YbSiBr6 in P-1; r2SCAN+rVV10; cell volume 2792 Å³; number of formula units Z 10
SnPb2SSe2 in P-3m1; DFT-r2SCAN; cell volume 166.8 Å³; number of formula units Z 1; volume per atom 27.81 Å³
Si3C in P-4m2; DFT-r2SCAN; cell volume 58.74 Å³; number of formula units Z 1
YPO4 in Cmcm; DFT-r2SCAN; cell volume 320.6 Å³; number of atoms in the cell 24
Hg3S2Te in P3m1; vdW-DF; cell volume (6 atoms) 194.0 Å³; volume per atom 32.34 Å³
InPt2Mg in Pmm2; DFT-PBEsol; cell volume 65.88 Å³; number of atoms in the cell 4
GaCuSiSe4 in I-4; DFT-r2SCAN; cell volume (14 atoms) 325.8 Å³; volume per atom 23.27 Å³
TiMoN in P4/nmm; DFT-r2SCAN; cell volume (6 atoms) 70.78 Å³